First-principles data

| formula | space group | system | method | result |
|---|---|---|---|---|
| rhombohedral La$_{4}$Ir$_{2}$Se | R-3m | - | optB86b-vdW | sliding energy barrier 4.05 meV/Å²; barrier height for layer gliding (at the higher-barrier gap where there are two) 4.05 meV/Å² |
| La3RhGa3Ge2 | P-62m | - | r²SCAN | ε′(633 nm) 11; optical dielectric constant (imaginary part, 633 nm) 29 |
| orthorhombic Ni$_{5}$Zn$_{2}$ | Cccm | - | r²SCAN | Ni–Ni nearest-neighbor distance 2.38 Å; nearest-neighbour Ni–Zn distance 2.47 Å |
| Bi(01-12) [R-3m] covered by Ti$_{3}$Ge(110) [I-4] | - | - | r²SCAN+rVV10 | ideal work of separation 1.95 J m⁻²; minimum atom–atom distance between film and substrate 2.82 Å; ΔΦ (Ti$_{3}$Ge relative to Bi) -0.420 eV |
| monoclinic Ce$_{2}$O(CN$_{2}$)$_{2}$ | C2/c | - | r²SCAN | 2p-projected electron count per O site in the occupied bands 4.8; occupied O 2p band center relative to the valence band maximum -4.26 eV; 2p-projected electron count per N site in the occupied bands 3.8; occupied N 2p band center relative to the valence band maximum -5.26 eV |
| orthorhombic La$_{2}$Pt$_{2}$Mg | Immm | - | HSE | Debye characteristic temperature from elastic data 206.9 K |
| MgAg2SiOSe3 | Cm | - | HSE | ΔE$_{f}$ -0.89 eV/atom |
| ScSnF5 | Immm | - | r²SCAN | elastic stiffness C44 3.8 GPa; elastic stiffness C55 5.2 GPa; elastic stiffness C66 27.2 GPa |
| orthorhombic osmium sesquisilicide (Os$_{2}$Si$_{3}$) | Pbcn | - | r²SCAN shifted to the HSE06 gap | calculated energy difference ΔE (absorption onset minus band gap) 0.18 eV; direct absorption onset at α = 10 μm⁻¹ 2.35 eV; direct-transition absorption coefficient α(589 nm) 4.3 per μm; ideal solar cell efficiency for a 0.5 μm thick absorber with direct absorption only 25.9 % |
| Li2LaAlO4 | I-42m | - | HSE03 | calculated bandgap 6.32 eV |
| GaSb/In$_{0.375}$Al$_{0.625}$As$_{0.375}$Sb$_{0.625}$ heterojunction, (001) orientation, at the in-plane lattice constant of GaSb | - | - | HSE06 + SOC | conduction band offset E$_{c}$(In$_{0.375}$Al$_{0.625}$As$_{0.375}$Sb$_{0.625}$) − E$_{c}$(GaSb) 0.166 eV; valence band offset E$_{v}$(GaSb) − E$_{v}$(In$_{0.375}$Al$_{0.625}$As$_{0.375}$Sb$_{0.625}$) 0.437 eV; calculated band gap E$_{g}$ of GaSb 0.589 eV; calculated band gap E$_{g}$ of In$_{0.375}$Al$_{0.625}$As$_{0.375}$Sb$_{0.625}$ 1.19 eV |
| orthorhombic CaTl$_{2}$Te$_{4}$ | Cccm | - | PET-OMAD-S (machine-learned potential) | lowest optical-branch frequency at the BZ center (negative for an imaginary mode) 10.19 cm⁻¹ |
| monoclinic C$_{5}$RuSe$_{5}$ | C2/c | under 2 GPa pressure | r²SCAN+rVV10+SOC | calculated lowest direct bandgap 1.147 eV |
| RbNi2F6 | Fd-3m | - | r²SCAN+U | density of states at the Fermi energy 0.16 per eV per atom |
| monoclinic Mg$_{2}$IrGe$_{2}$ | C2/m | - | r²SCAN | B$_{0}$ 92 GPa |
| LaYCu | I4mm | - | r²SCAN | (ρλ)_max (worst transport axis) 28.8 ×10⁻¹⁶ Ω m² |